Simulation summary

## ScRh3 (P63/mmc)
DFT (r2SCAN) results
interband contribution to ε_2 at 0.5 eV: 79
interband contribution to ε_2 at 0.75 eV: 59
interband contribution to ε_2 at 1 eV: 50
interband contribution to ε_2 at 1.25 eV: 45
interband contribution to ε_2 at 1.5 eV: 35
interband contribution to ε_2 at 2 eV: 27

## Co9La2Sc (R-3m, #166)
DFT (r2SCAN) results
unsigned quadrupole coupling constant (QCC) of Sc: 20.6 MHz
Sc NQR frequency ν_NQR (highest line): 4.42 MHz